Calculated properties

HSE run on CdCl2-type MnCl2 finished: band gap narrowing due to parallel spin alignment (HSE06) = 0.60 eV, FM-state bandgap (HSE06) = 4.54 eV